AgInCdSiSe4 in I-4 by vdW-DF3-opt1 → unit cell volume (16 atoms) 453.0 Å³
cubic ScZrGa4 in F-43m by r2SCAN-L → unit cell volume 411.2 Å³, number of formula units Z 4